formula, symmetry, case, theory, result
NiS2O6F2, P-3, -, r²SCAN+U+rVV10, net magnetic moment μ 0.18 Bohr magnetons per atom
RbGeSbBr6, P312, -, r²SCAN+rVV10, E above hull 50 meV atom⁻¹; cohesive energy (E_coh) 2.75 eV atom⁻¹; mass density 3.84 g/cm³; energy of formation including the spin-orbit interaction -0.900 eV atom⁻¹
interface of ZnSe with MgS on GaAs(110), -, -, HSE06 with spin–orbit coupling, conduction band offset ΔEc (positive if lower in ZnSe) 0.597 eV; valence band offset ΔEv (positive if lower in MgS) 1.62 eV; theoretical band gap Eg of ZnSe 2.32 eV; theoretical band gap Eg of MgS 4.53 eV
Mn2Fe2PdNi3, C2/m, -, DFT-PBEsol, heat of formation 0.00 eV atom⁻¹
MnGeSe4, C2/m, -, r²SCAN+rVV10, net magnetic moment μ 0.47 Bohr magnetons per atom
BaMo6Te8, R-3, -, r²SCAN+rVV10, real permittivity ε′ at 633 nm 17; imaginary permittivity ε″ at 633 nm 7.4
aluminate sodalite Ca4Al6O12Te, -, -, DFT-r2SCAN, C11 122 GPa; C12 79.6 GPa; C44 39.6 GPa
Cu2Al2Se3S, C2, "F on Se's site, site 2a at 0 0.73 0", r²SCAN with HSE06 band edges, transition level (+/−) above Ev 1.86 eV; transition level (+/−) below Ec 0.60 eV
Ba2FeO3F, P4/nmm, -, r²SCAN+U, electron band mass 37.00 m₀
Ag2Mg5Cd3I18, P1, -, r²SCAN+rVV10, shear modulus 9 GPa; Young's modulus 23 GPa
La4AgSe2S, P2/m, -, r²SCAN+rVV10, CIE L* 58; a* coordinate in CIELAB color space 31; b* (CIELAB color) 2; chroma C* 31
HgGa2O4, Fd-3m, -, r²SCAN+rVV10, volume per atom 11.6 Å³/atom